We ran r2SCAN+rVV10 on tetragonal Nb4Se4Ta in No. 87 and found that its ρ is 8.57 g/cm³, its atomization energy per atom is 5.93 eV/atom and its Fermi-level density of states is 0.453 per eV per atom.
When monoclinic Co2RbS4Ta in No. 8 is calculated with r2SCAN+rVV10, the ρ is 3.93 g/cm³, the energy above the lowest-energy combination of other phases is 100 meV/atom and the atomization energy per atom is 4.82 eV/atom.
When orthorhombic cesium strontium chloride in No. 74 is calculated with r2SCAN, the ρ is 3.04 g/cm³, the energy above the lowest-energy combination of other phases is 1 meV/atom and the atomization energy per atom is 3.91 eV/atom.
We ran LDA on orthorhombic MgPbSe2 in No. 31 and found that its ρ is 6.76 g/cm³.
When rhombohedral Ca2EuO6V in No. 148 is calculated with r2SCAN, the ρ is 4.92 g/cm³, the energy above the lowest-energy combination of other phases is 153 meV/atom and the atomization energy per atom is 5.77 eV/atom.
We ran r2SCAN on Zr3B2 in P63/mmc and found that its ρ is 6.28 g/cm³, its energy above the lowest-energy combination of other phases is 34 meV/atom, its atomization energy per atom is 6.49 eV/atom and its Fermi-level density of states is 0.48 per eV per atom.
When trigonal AlGaSb2 in No. 156 is calculated with r2SCAN+rVV10, the ρ is 4.90 g/cm³, the energy above the lowest-energy combination of other phases is 13 meV/atom and the atomization energy per atom is 3.30 eV/atom.
When Y4Ag4O9 in R3m is calculated with r2SCAN, the ρ is 5.93 g/cm³, the energy above the lowest-energy combination of other phases is 45 meV/atom and the atomization energy per atom is 5.45 eV/atom.
When monoclinic Se5TlY3 in No. 11 is calculated with r2SCAN+rVV10, the ρ is 5.24 g/cm³, the energy above the lowest-energy combination of other phases is 38 meV/atom and the atomization energy per atom is 5.11 eV/atom.
We ran r2SCAN on rhombohedral Ba2O6PoTi in No. 148 and found that its ρ is 7.05 g/cm³ and its atomization energy per atom is 5.46 eV/atom.
We ran r2SCAN+rVV10 on tetragonal Cs2CuF6Mn in No. 139 and found that its ρ is 5.38 g/cm³, its energy above the lowest-energy combination of other phases is 48 meV/atom, its atomization energy per atom is 4.16 eV/atom and its Fermi-level density of states is 0.15 per eV per atom.
When D019 Fe3Sn is calculated with PBE, the ρ is 8.53 g/cm³, the energy above the lowest-energy combination of other phases is 48 meV/atom, the atomization energy per atom is 4.43 eV/atom and the Fermi-level density of states is 0.63 per eV per atom.